Computed values

When In₁₂RuV₃O₂₈ (indium ruthenium vanadium oxide) [Imm2] is calculated with r2SCAN meta-GGA, the conventional cell volume (Z = 2) is 1060 Å³ and the volume per atom is 12.04 Å³.